DFT results

Ho₂CsTe₃ (space group R3m) by isotropic Eliashberg theory in r2SCAN -> T_c (iso. Eliashberg, r2SCAN) 0.0 K
Nb2SnC MAX phase (space group P63/mmc) by isotropic Eliashberg theory in r2SCAN -> T_c (iso. Eliashberg, r2SCAN) 1.1 K; vs experimental value: superconducting temperature 7.8 K
Sn₄Ni₃La₄ (space group R3) by isotropic Eliashberg theory in r2SCAN -> T_c (iso. Eliashberg, r2SCAN) 3.8 K